cubic AuZr2S4 (Fd-3m), Au-197 Moessbauer spectrometry / r²SCAN / Au Mössbauer ΔE_Q 0.00 mm/s